At the r²SCAN level, Te replacing Ge or Si at the interface between Si0.5Ge0.5 and the Si(111) substrate (0.65×10¹⁴/cm²) (remark: the alloy is an ordered stand-in) shows an energy change on moving the impurity from bulk silicon to the interface of 0.03 eV and an impurity segregation energy (interface minus bulk Si0.5Ge0.5) of -0.02 eV.